Calculated properties

Calculations on Cu₃PdPt₂ (P4/mmm) with EAM (force field) yield a G_VRH of 50.21 GPa, a Hill-averaged Young's modulus of 137.2 GPa, an elastic stiffness constant C11 of 257.5 GPa, an elastic stiffness constant C12 of 112.9 GPa, an elastic stiffness constant C13 of 154.2 GPa and an elastic stiffness constant C33 of 191.6 GPa.
With HSE06+SOC, we obtain for potassium chromium disulfide (P3̄m1) a computed bandgap of 2.35 eV.
Calculations on GeLi₂S₄Zn (Pc) (at 300 K) with r2SCAN yield a lattice thermal conductivity of 7.8 W/m-K, a lattice thermal conductivity without isotope scattering of 8.0 W/m-K, a lattice thermal conductivity κL for 100 nm grains of 3.8 W/m-K, a lattice thermal diffusivity of 4.4 mm²/s, a ρc_v of 1.79 MJ/(m³ K) and a heat-capacity-weighted phonon–phonon linewidth in per cent of frequency of 1.3.
Calculations on magnesium metastannate (R3c) with HSE06 yield a computed minimum direct band gap of 4.36 eV, a density of 5.73 g/cm3 and a ΔE vs. competing phases of 13 meV per atom.